Na3SiO3(OH)·H2O (P21/c)
functional: hybrid DFT (HSE06)
calculated band-gap energy: 5.8 eV

RhSnF₆ (P1̄, No. 2)
functional: hybrid DFT (HSE06)
calculated band-gap energy: 2.9 eV

PrTiGe (P4/nmm, No. 129)
functional: DFT (PBEsol)
calculated band-gap energy: 0.0 eV

Sb₂SeSI₂ (Pm, No. 6)
functional: hybrid DFT (HSE06)
calculated band-gap energy: 1.8 eV

tetragonal PbTiO3 (P4mm)
functional: DFT (r2SCAN)
calculated band-gap energy: 2.1 eV

Ba₇AgGa₅Se₁₅ (P31c, No. 159)
functional: r²SCAN+rVV10
calculated band-gap energy: 2.6 eV

SnPbGeTe₃ (Cc, No. 9)
functional: HSEsol
calculated band-gap energy: 0.6 eV

ordered Ga₂Te₁.₅Se₁.₅ (P1, No. 1)
functional: HISS
calculated band-gap energy: 2.4 eV

Ca₂SiO₄ (P2₁/m, No. 11)
functional: DFT (r2SCAN)
calculated band-gap energy: 5.4 eV

Ca₆AlFeO₂ (Fm3̄m, No. 225)
functional: LAK
calculated band-gap energy: 0.0 eV

InBi (P6₃mc, No. 186)
functional: DFT (r2SCAN)
calculated band-gap energy: 0.0 eV

RbLiCd₃O₄ (Cm, No. 8), uniaxial strain ε = +0.5% along [010]
functional: evGW0@r²SCAN
calculated band-gap energy: 2.0 eV

BaMgGa3 (I-4m2)
functional: HISS
calculated band-gap energy: 0.0 eV

BaAg₂In₁₀ (Fmmm, No. 69)
functional: DFT (r2SCAN)
calculated band-gap energy: 0.0 eV

BaIrPtO₆ (P312, No. 149), (112̄0) face, d_slab = 7.9 Å
functional: hybrid DFT (HSE06)
calculated band-gap energy: 1.5 eV

AgCrTiS4 (P2/m)
functional: hybrid DFT (HSE06)
calculated band-gap energy: 0.7 eV

ordered In₀.₄Ga₀.₆As (Imm2, No. 44)
functional: GW (G0W0 from r²SCAN)
calculated band-gap energy: 0.9 eV
experiment: In0.4Ga0.6As (alloy, F-43m): band gap = 0.9 eV (polycrystal, direct, n-type, extrapolated to 0 K, optical absorption)

wurtzite-derived Zn₃MoN₄, under biaxial strain of -2% in the (001) plane
functional: r²SCAN+SOC
calculated band-gap energy: 2.4 eV

CaScHf₂N₄ (Imma, No. 74)
functional: DFT (r2SCAN)
calculated band-gap energy: 0.0 eV

Sr₂La₄Al₅OsO₁₈ (P3̄, No. 147)
functional: hybrid DFT (HSE06)
calculated band-gap energy: 2.4 eV

Mn2FePtPd2 (P4mm), +1.5% uniaxial strain along [110]
functional: LDA (VWN)
remark: not the ground state
calculated band-gap energy: 0.0 eV

Y₃AlO₆ (Cmc2₁, No. 36)
functional: GW (G0W0 from r²SCAN)
calculated band-gap energy: 6.7 eV

Rh₂LiSi₂ (P4/mbm, No. 127)
functional: hybrid DFT (HSE06)
calculated band-gap energy: 0.0 eV

Ga₃BP₄ (R3m, No. 160), uniaxial strain ε = -2% along [0001]
functional: DD-r²SCANH
calculated band-gap energy: 1.5 eV

FrRb3S2 (P-4m2)
functional: hybrid DFT (HSE06)
calculated band-gap energy: 2.6 eV

RbNaMg₂Sb₂ (P4mm, No. 99)
functional: hybrid DFT (HSE06)
calculated band-gap energy: 1.5 eV

Ag₂SiSe₃ (P2₁/c, No. 14)
functional: r²SCAN+rVV10
calculated band-gap energy: 1.1 eV

RaBe₂P₂ (I4/mmm, No. 139)
functional: hybrid DFT (HSE06)
calculated band-gap energy: 1.0 eV

Pd₂Cu₃Au₃ (Immm, No. 71)
functional: hybrid DFT (HSE06)
calculated band-gap energy: 0.0 eV

CeCm5N6 (C2/m)
functional: hybrid DFT (HSE06)
calculated band-gap energy: 0.0 eV

Ni₄CrSe₈ (F4̄3m, No. 216)
functional: DFT (PBEsol)
remark: not the ground state
calculated band-gap energy: 0.0 eV

Na2BiInS4 (P2/m)
functional: hybrid DFT (HSE06)
calculated band-gap energy: 1.9 eV